Simulation summary

When Fr2Hg2F7 (C2/m) is calculated with r2SCAN, the volume of the unit cell is 455.2 Å³ and the number of atoms in the cell is 22.